La2GeI2(0001) on top of hexagonal zinc sulfide (0001)A [4H polytype] by r2SCAN+rVV10 -> work of separation 0.307 J/m², shortest distance across 2.62 Å, interface dipole 0.312 eV
CdMgSeTe (space group I2_12_12_1) by DFT (r2SCAN) -> lowest optical phonon at the zone centre (negative if imaginary) 47.43 cm⁻¹, mean electronic relative permittivity 5.655, mean lattice thermal conductivity at 300 K 4.292 W/(m K), mean lattice thermal conductivity at 300 K with a single isotope of each element 4.391 W/(m K), long-wavelength refractive index (mean over directions) 2.378
LaCuGe3 (space group Cmmm) by DFT (r2SCAN) -> unscreened plasma energy of free electrons 3.97 eV, least unscreened plasma energy over polarisations 2.37 eV, lowest plasmon 14.70 eV, plasmonic quality −ε1/ε2 at 633 nm 0.17, sunlight absorbed by an opaque piece 38 %, daylight through a 10 nm film 26 %
kappa-Al2O3, Mg dopant on an Al site (MgAl), site at 0.18 0.66 0.01, multiplicity 4, Wyckoff letter a by r2SCAN with HSE06 band edges (remark: further charges may be stable) -> transition level above valence band (0/-1) 1.95 eV, transition level below conduction band (0/-1) 5.05 eV [measured: Al2O3 (phase not stated): defect level above the valence band = 0.7 eV (for Mg, acceptor, Al site, hole emission energy, thermal annealing kinetics); Al2O3 (sapphire, R-3c): defect level above the valence band = 0.7 eV (single crystal, for Mg, 220 to 300 K, acceptor, thermal energy to free trapped hole, compensated crystals after UV excitation, thermal recombination kinetics)]
amorphous Ta39Zr38Hf23 oxide by r2SCAN+rVV10 (remark: a learned potential made the glass) -> density 7.32 g/cm³
InAlSe2 (space group Cc), Bi substituting for Se (site 2 of 2), 1 in 16 by hybrid DFT (HSE06) (remark: doubtful: a missing or small moment may come from starting with too little spin, or none) -> calculated gap between filled and empty levels 0.000 eV
a-InGaZnO4, substitutional Si on the O site by hybrid DFT (HSE06) (remark: this method failed its lab check; a learned potential made the glass; only 2 of 6 sites gave a value) -> standard deviation over sites of the transition level above valence band (+1/0) 0.54 eV
NiCd (space group Pnma) by DFT (r2SCAN) -> lowest optical phonon at the zone centre (negative if imaginary) 57.20 cm⁻¹